DFT results

At the r²SCAN level, the (100) surface of Zr4GeSi (P4/mcc) (ending in Zr over Zr and Si) shows a work function of 3.4 eV. According to r²SCAN, the (100) surface of NdNi4Cd (F-43m) (ending in half a plane of Cd over 2 Ni) has a work function of 4.2 eV. According to r²SCAN, the (310) surface of ScNb4C4H (I4/m) has a work function of 3.5 eV. At the r²SCAN level, the (110) surface plane of tetragonal W$_{2}$FeB$_{2}$ (P4/mbm) (top layer W, then 2 Fe) shows a work function of 4.6 eV. At the r²SCAN level, the (10-11) surface of LaMg2 (P63/mmc) (ending in half a plane of Mg over La) shows a work function of 3.2 eV. According to HSE06, the (110) surface plane of tetragonal BaIr$_{8}$P$_{4}$ (I4/m) (thickness t = 7.3 Å) has a work function of 5.3 eV. At the r2SCAN+rVV10 level, the (101) surface plane of tetragonal BaLa$_{5}$Te$_{8}$ (I-4) (top layer Te, then La and 2 Te) shows a work function of 3.7 eV. At the r²SCAN level, the (211) surface plane of tetragonal Zr$_{2}$Ge (I4/mcm) shows a work function of 4.0 eV. According to TM, the (001) surface plane of orthorhombic HfTiAuN (Cmcm) (thickness t = 4.3 Å) has a work function of 3.9 eV. According to r²SCAN, the (101) surface plane of orthorhombic Hf$_{3}$Pd$_{4}$P$_{3}$ (Pnma) (top layer Pd (out of HfPd$_{2}$), then P, Hf, Pd, Pd, Pd and Hf) has a work function of 4.4 eV. At the r²SCAN level, the (010) surface plane of orthorhombic Mg$_{3}$IrCu (Cmcm) (thickness t = 16.4 Å) shows a work function of 3.0 eV. According to r²SCAN, the (100) surface of Cu2PSe4 (I-42m) (ending in 2 Se over Cu2P) has a work function of 5.6 eV. At the PBEsol level, the (110) surface plane of tetragonal ScTi$_{2}$Fe$_{3}$ (P4/mmm) (thickness t = 12.5 Å) shows a work function of 4.3 eV. At the r²SCAN level, the (101) surface plane of tetragonal CaLaMg (P4/nmm) (top layer 2 Mg, then CaLa) shows a work function of 3.3 eV. At the r²SCAN level, the (10-11) surface plane of hexagonal CoNi$_{7}$ (P-6m2) (top layer 2 Ni, then CoNi) shows a work function of 4.5 eV. At the r2SCAN+rVV10 level, the (100) surface of La2Pd2Bi (P4/mbm) (ending in La over Pd) shows a work function of 2.7 eV. According to r²SCAN, the (001) surface plane of tetragonal Zr$_{2}$FeNiIr$_{2}$Al$_{2}$ (P-4m2) (top layer NiIr, then ZrAl) has a work function of 4.5 eV. According to r²SCAN, the (112) surface plane of tetragonal Li$_{2}$MgAl$_{5}$ (I4/mmm) has a work function of 3.8 eV. At the PBEsol level, a (001)-oriented film of VCuAl (thickness of about 8 Å, with substitution of the outermost Cu by Au) shows a work function of 5.0 eV. According to PBEsol, the (100) surface plane of tetragonal ZrMn$_{2}$P$_{2}$ (I4/mmm) (thickness t = 3.8 Å) has a work function of 4.7 eV. At the r²SCAN level, the (01-12) surface plane of trigonal MnCuSb$_{2}$ (P-3m1) shows a work function of 4.6 eV. According to r2SCAN+rVV10, the (11-20) surface plane of rhombohedral HgIn (R-3m) has a work function of 4.1 eV. At the r2SCAN+rVV10 level, the (10-10) surface plane of hexagonal LiPdBi (P6$_{3}$/mmc) shows a work function of 3.0 eV. According to r²SCAN, the (211) surface of MnPd2As (Fm-3m) has a work function of 4.6 eV. At the r²SCAN level, the (110) surface of NdOs4B4 (P42/n) (ending in half a plane of Nd over B) shows a work function of 3.2 eV. At the r²SCAN level, the (001) surface of TiTaSb (I4/mmm) (21.4 Å film) shows a work function of 3.5 eV. According to r²SCAN, the (110) surface plane of tetragonal CrAs (P4/nmm) has a work function of 4.8 eV. According to r²SCAN, the (130) surface plane of orthorhombic Sc$_{3}$CuS (Cmcm) (top layer ScCu, then 2 Sc) has a work function of 3.5 eV. At the r²SCAN level, the (001) surface plane of tetragonal Fe$_{7}$Zn (I4/mmm) (top layer FeZn, then 2 Fe) shows a work function of 3.9 eV. According to r²SCAN, the (10-1) surface plane of monoclinic LaAu$_{3}$Ge (Cm) (top layer Ge, then La) has a work function of 4.2 eV. According to r²SCAN, the (100) surface plane of α-CoSn$_{3}$ (top layer 2 Sn, then Co) has a work function of 4.3 eV. According to r²SCAN, the (10-10) surface plane of hexagonal Sm$_{2}$Zn$_{6}$Ge$_{3}$ (P-62m) (top layer a half-occupied layer of Zn$_{2}$Ge, then Zn) has a work function of 4.5 eV.